According to HSE06, Ca4Ni4Cd (space group C2/m) has a conventional cell volume (Z = 2) of 384.0 Å³.
At the HSEsol level, Co5Si6 (space group Immm) shows a conventional cell volume (22 atoms) of 234.8 Å³.
According to r2SCAN-L, PdTe (palladium monotelluride) (space group P6_3mc) has a conventional cell volume (4 atoms) of 106.9 Å³ and a volume per atom of 26.73 Å³.
At the PET-OMat-S+D3(BJ) (machine-learned potential) level, TeI2 (tellurium(II) iodide) (space group P4_2/mnm) shows a conventional cell volume (Z = 2) of 286.7 Å³.
At the r2SCAN level, Tl2CuRhCl6 (space group R3) shows a conventional cell volume (hexagonal axes, Z = 3) of 742.5 Å³.
At the r2SCAN+D3(BJ)-ATM level, Mg3ScGaO6 (space group R3m) shows a conventional cell volume (hexagonal axes) of 375.9 Å³ and a number of formula units Z of 3.
At the r2SCAN+D4 level, ScHf2C2 (space group P-3m1) shows a conventional cell volume of 75.60 Å³ and a number of atoms in the cell of 5.
At the r2SCAN level, Hf3RhCu2 (space group P4/mmm) shows a conventional cell volume (6 atoms) of 101.2 Å³.
According to rev-vdW-DF2, MnI2 (manganese diiodide) (space group C2/m) has a conventional cell volume of 195.9 Å³, a number of atoms in the cell of 6 and a volume per atom of 32.66 Å³.
According to r2SCANh, Ag15BiAl16Se24S8 (space group P1) has a conventional cell volume (Z = 1) of 1526 Å³.
According to r2SCAN, KPt2Zn2 (space group P-3m1) has a conventional cell volume (5 atoms) of 115.1 Å³.
At the r2SCAN level, Ni2Ru2Co4Si3Ge (space group Pm) shows a conventional cell volume of 138.5 Å³, a number of formula units Z of 1 and a volume per atom of 11.54 Å³.
At the SG4 level, KO (space group P-6m2) shows a conventional cell volume of 74.47 Å³ and a number of atoms in the cell of 4.
According to vdW-DF, PbFBr (space group P4/nmm) has a conventional cell volume (6 atoms) of 149.2 Å³.
At the PET-OMat-S (machine-learned potential) level, TiCo3Zn2 (space group P4/mmm) shows a conventional cell volume (6 atoms) of 73.44 Å³ and a volume per atom of 12.24 Å³.
At the r2SCAN level, MgPd3As2 (space group C2/m) shows a conventional cell volume (36 atoms) of 616.7 Å³.
At the rev-vdW-DF2 level, InTeI (space group R-3m) shows a conventional cell volume (hexagonal axes, 18 atoms) of 715.0 Å³ and a volume per atom of 39.72 Å³.
At the MS2 level, rock salt tin(II) selenide (space group Fm-3m) shows a conventional cell volume of 211.9 Å³ and a number of formula units Z of 4.
According to r2SCAN+rVV10, In2SnO5 (space group P2_1/m) has a conventional cell volume (Z = 4) of 398.1 Å³.
At the MACE-MPA-0 (machine-learned potential) level, La4HfTi2O12 (space group R-3) shows a conventional cell volume (hexagonal axes) of 739.6 Å³ and a number of formula units Z of 3.
According to HSE03+SOC, ScPdCuZn (space group F-43m) has a conventional cell volume of 250.1 Å³ and a number of atoms in the cell of 16.
At the r2SCAN level, NaOsF6 (space group R-3m) shows a conventional cell volume (hexagonal axes, Z = 3) of 324.2 Å³.
At the r2SCAN level, Pt6CuSb (space group I4/mmm) shows a conventional cell volume of 248.0 Å³ and a number of atoms in the cell of 16.
According to MS1, Zn8Sn (space group I4/mmm) has a conventional cell volume (Z = 2) of 286.1 Å³.
At the PBEsol level, TiSF2 (space group P4/mmm) shows a conventional cell volume of 69.33 Å³ and a number of formula units Z of 1.
At the HSE06 level, TiMoSi4C6 (space group Pmm2) shows a conventional cell volume of 133.3 Å³ and a number of atoms in the cell of 12.
At the SevenNet-l3i5 (machine-learned potential) level, VNi2Si2 (space group I4/mmm) shows a conventional cell volume of 129.2 Å³ and a number of formula units Z of 2.
At the PBEsol level, TaAu5 (space group C2/m) shows a conventional cell volume (12 atoms) of 205.4 Å³ and a volume per atom of 17.11 Å³.
According to PBEsol, RuVN2 (space group P-6m2) has a conventional cell volume (4 atoms) of 36.03 Å³.
According to PBEsol, ordered RuGe0.25Si0.75 (space group Pm) has a conventional cell volume of 109.0 Å³ and a number of atoms in the cell of 8.
According to SevenNet-l3i5 (machine-learned potential), Ca2Pd4InSn (space group P-3m1) has a conventional cell volume of 169.2 Å³, a number of atoms in the cell of 8 and a volume per atom of 21.15 Å³.
At the r2SCAN level, NaIrF6 (space group R-3) (remark: doubtful: two programs disagree under PBEsol) shows a conventional cell volume (hexagonal axes, Z = 3) of 346.1 Å³.